Calculated properties

We ran DFT (r2SCAN) on Ce6BO6N3 (P21) and found that its energy above hull is 0.0 meV/atom, its cohesive energy is 6.74 eV/atom, its states at Fermi level is 0.47 per eV per atom, its unenhanced Sommerfeld coefficient is 17.6 mJ/(mol K²) and its density is 6.94 g/cm³.
We ran DFT (r2SCAN) on lanthanum cerium vanadium nitride (LaCeVN₄) (Cmcm) and found that its energy above hull is 35 meV/atom, its cohesive energy is 5.99 eV/atom, its states at Fermi level is 0.08 per eV per atom, its unenhanced Sommerfeld coefficient is 1.33 mJ/(mol K²) and its density is 6.89 g/cm³.
When ordered La₃PSe₁.₅S₀.₅ (C2/m) is calculated with r²SCAN+rVV10, the energy above hull is 2 meV/atom, the cohesive energy is 5.85 eV/atom, the states at Fermi level is 0.40 per eV per atom, the unenhanced Sommerfeld coefficient is 5.70 mJ/(mol K²) and the density is 5.86 g/cm³.
When Zr₅TiGa₃ intermetallic (P6₃/mcm) is calculated with DFT (r2SCAN), the energy above hull is 47 meV/atom, the cohesive energy is 5.11 eV/atom, the states at Fermi level is 0.73 per eV per atom, the unenhanced Sommerfeld coefficient is 15.48 mJ/(mol K²) and the density is 6.75 g/cm³.
We ran DFT (r2SCAN) on CrCmOTe₂ (C2/m) and found that its energy above hull is 78 meV/atom, its cohesive energy is 4.61 eV/atom, its states at Fermi level is 0.16 per eV per atom, its unenhanced Sommerfeld coefficient is 0.45 ×10⁻⁴ k_B/K per atom, its density is 8.70 g/cm³ and its net moment is 0.00 μB per formula unit.
We ran DFT (r2SCAN) on Ba₂Pd₂Ag intermetallic (C2/c) and found that its energy above hull is 16 meV/atom, its cohesive energy is 3.53 eV/atom, its states at Fermi level is 0.38 per eV per atom, its unenhanced Sommerfeld coefficient is 4.45 mJ/(mol K²) and its density is 7.37 g/cm³.
We ran DFT (r2SCAN) on Fe₄NiPd₁₅ intermetallic (P4/mmm) and found that its energy above hull is 28 meV/atom, its cohesive energy is 4.36 eV/atom, its states at Fermi level is 0.64 per eV per atom, its unenhanced Sommerfeld coefficient is 30.2 mJ/(mol K²) and its density is 10.9 g/cm³.
When NbAu intermetallic (Cmme) is calculated with DFT (r2SCAN), the energy above hull is 41 meV/atom, the cohesive energy is 5.07 eV/atom, the states at Fermi level is 0.63 per eV per atom, the unenhanced Sommerfeld coefficient is 2.98 mJ/(mol K²), the density is 13.63 g/cm³ and the formation energy with spin-orbit coupling is -0.159 eV/atom.
We ran DFT (r2SCAN) on Nb₄Cr₂C₃P₃ (C2/c) and found that its energy above hull is 65 meV/atom, its cohesive energy is 6.11 eV/atom, its states at Fermi level is 0.38 per eV per atom, its unenhanced Sommerfeld coefficient is 10.8 mJ/(mol K²) and its density is 6.49 g/cm³.
We ran DFT (r2SCAN) on Ti₃VIr₆ intermetallic (P2₁/m) and found that its energy above hull is 78 meV/atom, its cohesive energy is 6.90 eV/atom, its states at Fermi level is 0.57 per eV per atom, its unenhanced Sommerfeld coefficient is 13.5 mJ/(mol K²), its density is 15.4 g/cm³ and its formation energy with spin-orbit coupling is -0.750 eV/atom.
When Sr6Ag3Fe5O10Se4 (C222) is calculated with DFT (r2SCAN), the energy above hull is 72 meV/atom, the cohesive energy is 4.78 eV/atom, the states at Fermi level is 0.31 per eV per atom, the unenhanced Sommerfeld coefficient is 20.4 mJ/(mol K²) and the density is 5.94 g/cm³.
We ran DFT (r2SCAN) on CrMn2As4 (C2/m) and found that its energy above hull is 81 meV/atom, its cohesive energy is 3.36 eV/atom, its states at Fermi level is 0.31 per eV per atom, its unenhanced Sommerfeld coefficient is 5.11 mJ/(mol K²) and its density is 6.04 g/cm³.
When MgCuIn4 (I4/mcm) is calculated with DFT (r2SCAN), the energy above hull is 40 meV/atom, the cohesive energy is 2.58 eV/atom, the states at Fermi level is 0.32 per eV per atom, the unenhanced Sommerfeld coefficient is 4.56 mJ/(mol K²) and the density is 6.85 g/cm³.
We ran DFT (r2SCAN) on Nb₃Ru intermetallic (Cmcm) and found that its energy above hull is 14 meV/atom, its cohesive energy is 6.63 eV/atom, its states at Fermi level is 0.59 per eV per atom, its unenhanced Sommerfeld coefficient is 5.60 mJ/(mol K²) and its density is 9.42 g/cm³.
We ran DFT (r2SCAN) on LiIr intermetallic (P6̄m2) and found that its energy above hull is 24 meV/atom, its cohesive energy is 4.61 eV/atom, its states at Fermi level is 0.54 per eV per atom, its unenhanced Sommerfeld coefficient is 2.54 mJ/(mol K²), its density is 12.48 g/cm³ and its formation energy with spin-orbit coupling is -0.265 eV/atom.
When potassium manganese plutonium selenide (K₃MnPu₂Se₆) (C2/m) is calculated with r²SCAN+rVV10, the energy above hull is 27 meV/atom, the cohesive energy is 4.05 eV/atom, the states at Fermi level is 0.29 per eV per atom, the unenhanced Sommerfeld coefficient is 8.2 mJ/(mol K²), the density is 5.57 g/cm³ and the formation energy with spin-orbit coupling is -1.560 eV/atom.
We ran DFT (r2SCAN) on Au₅In₃ intermetallic (Cmmm) and found that its energy above hull is 103 meV/atom, its cohesive energy is 3.15 eV/atom, its states at Fermi level is 0.35 per eV per atom, its unenhanced Sommerfeld coefficient is 6.64 mJ/(mol K²), its density is 14.29 g/cm³ and its formation energy with spin-orbit coupling is -0.104 eV/atom.
We ran DFT (r2SCAN) on TaCoRu intermetallic (P6₃/mmc) and found that its energy above hull is 55 meV/atom, its cohesive energy is 6.56 eV/atom, its states at Fermi level is 0.61 per eV per atom, its unenhanced Sommerfeld coefficient is 4.32 mJ/(mol K²), its density is 13.87 g/cm³ and its formation energy with spin-orbit coupling is -0.239 eV/atom.
When Tb₆Ni₂Sn intermetallic (Immm) is calculated with DFT (r2SCAN) (remark: 4f levels left out), the energy above hull is 39 meV/atom, the states at Fermi level is 0.85 per eV per atom, the unenhanced Sommerfeld coefficient is 18.00 mJ/(mol K²), the density is 8.58 g/cm³ and the formation energy with spin-orbit coupling is -0.424 eV/atom.
We ran DFT (r2SCAN) on magnesium rhodium germanide (MgRh₄Ge₆) (I4̄2m) and found that its energy above hull is 14 meV/atom, its cohesive energy is 4.71 eV/atom, its states at Fermi level is 0.14 per eV per atom, its unenhanced Sommerfeld coefficient is 3.6 mJ/(mol K²) and its density is 7.72 g/cm³.
We ran DFT (r2SCAN) on YRh6As4 (P-6m2) and found that its energy above hull is 6 meV/atom, its cohesive energy is 5.14 eV/atom, its states at Fermi level is 0.49 per eV per atom, its unenhanced Sommerfeld coefficient is 12.6 mJ/(mol K²) and its density is 9.77 g/cm³.
We ran DFT (r2SCAN) on ZrPt₅Zn₄ intermetallic (P4/mmm) and found that its energy above hull is 75 meV/atom, its cohesive energy is 4.69 eV/atom, its states at Fermi level is 0.39 per eV per atom, its unenhanced Sommerfeld coefficient is 9.2 mJ/(mol K²), its density is 14.77 g/cm³ and its formation energy with spin-orbit coupling is -0.665 eV/atom.
When Mo₃Cr₅ intermetallic (Cmmm) is calculated with DFT (r2SCAN), the energy above hull is 152 meV/atom, the cohesive energy is 4.14 eV/atom, the states at Fermi level is 0.29 per eV per atom, the unenhanced Sommerfeld coefficient is 5.44 mJ/(mol K²) and the density is 8.36 g/cm³.
When strontium platinum oxide (SrPt₃O₄) (Pm3̄n) is calculated with DFT (r2SCAN), the energy above hull is 54 meV/atom, the cohesive energy is 4.99 eV/atom, the states at Fermi level is 0.13 per eV per atom, the unenhanced Sommerfeld coefficient is 2.56 mJ/(mol K²), the density is 12.08 g/cm³ and the formation energy with spin-orbit coupling is -1.205 eV/atom.